Computed values

We ran r2SCAN meta-GGA on monoclinic BaTi2Te4 (space group C2/m, No. 12) and found that its unit cell volume is 454.0 Å³ and its number of atoms in the cell is 14.

We ran r2SCAN+rVV10 on TiGe2O6 (space group P42/mnm) and found that its unit cell volume (18 atoms) is 173.9 Å³ and its volume per atom is 9.660 Å³.

We ran MACE-MPA-0+D3(BJ) (machine-learned potential) on orthorhombic GeSiO4 (space group Cmmm, No. 65) and found that its unit cell volume is 104.7 Å³ and its number of formula units Z is 2.

When trigonal Sr2CaO3 (space group P-3m1, No. 164) is calculated with SCAN, the unit cell volume is 95.90 Å³ and the number of atoms in the cell is 6.

We ran r2SCAN meta-GGA on cubic LiRh2Al (space group Fm-3m, No. 225) and found that its unit cell volume is 202.2 Å³ and its number of atoms in the cell is 16.

We ran r2SCAN+rVV10 on monoclinic Bi2CoTe5 (space group C2/m, No. 12) and found that its unit cell volume (16 atoms) is 481.4 Å³.

We ran r2SCAN meta-GGA on triclinic Li6MgNi7O16 (space group P-1, No. 2) and found that its unit cell volume is 265.5 Å³ and its number of atoms in the cell is 30.

When tetragonal Rb2TiF5 (space group P4/mmm, No. 123) is calculated with DFT (PBEsol), the unit cell volume (8 atoms) is 152.7 Å³.

When trigonal Cs6In5AlF18 (space group P-3m1, No. 164) is calculated with r2SCAN+rVV10, the unit cell volume (Z = 1) is 581.4 Å³.

We ran SevenNet-0 (machine-learned potential) on tetragonal TbSF (space group P4/nmm, No. 129) and found that its unit cell volume is 99.55 Å³, its number of atoms in the cell is 6 and its volume per atom is 16.59 Å³.

When α-nitrogen (N) is calculated with r2SCAN+D3(BJ) (remark: doubtful: the pseudopotential, basis or grid may have caused an error), the unit cell volume (8 atoms) is 157.9 Å³.

We ran revTPSS on CdI2-type CoBr2 (remark: it relaxed far from the starting structure) and found that its unit cell volume is 93.66 Å³ and its number of formula units Z is 1.

When β-PbO2 (space group P42/mnm, No. 136) is calculated with HSE12s, the unit cell volume is 81.18 Å³ and the number of atoms in the cell is 6.

When triclinic C5H10N3O4P (space group P-1, No. 2) is calculated with r2SCAN+rVV10, the unit cell volume (Z = 2) is 407.1 Å³ and the volume per atom is 8.850 Å³.

When Sr3In4Ge2 (space group C2/m) is calculated with r2SCAN meta-GGA, the unit cell volume is 513.8 Å³ and the number of atoms in the cell is 18.

When trigonal Al2WO6 (space group P321, No. 150) is calculated with r2SCAN meta-GGA, the unit cell volume is 257.3 Å³ and the number of formula units Z is 3.

When tetragonal WNi4 (space group I4/m, No. 87) is calculated with BLYP, the unit cell volume is 122.9 Å³ and the number of formula units Z is 2.

We ran r2SCAN+rVV10 on cubic ZnBe3Se4 (space group P-43m, No. 215) and found that its unit cell volume is 147.0 Å³ and its number of formula units Z is 1.

We ran r2SCANh on β-NaFeO2-type ZnGeN2 and found that its unit cell volume is 180.3 Å³ and its number of atoms in the cell is 16.

We ran DFT (PBEsol) on monoclinic HfZr3Se8 (space group C2/m, No. 12) and found that its unit cell volume is 513.1 Å³ and its number of formula units Z is 2.

We ran r2SCAN meta-GGA on RuAs4 (space group C2221) and found that its unit cell volume (Z = 4) is 378.6 Å³ and its volume per atom is 18.93 Å³.

We ran HSE06 hybrid DFT on Mg2Cu2AsP (space group Imma) and found that its unit cell volume (24 atoms) is 381.1 Å³.

We ran r2SCAN meta-GGA on hexagonal V4C3S (space group P63/mmc, No. 194) and found that its unit cell volume (Z = 2) is 160.5 Å³.

When SnSiGe2 (space group Pmm2) is calculated with DFT (PBEsol), the unit cell volume is 99.28 Å³, the number of formula units Z is 1 and the volume per atom is 24.82 Å³.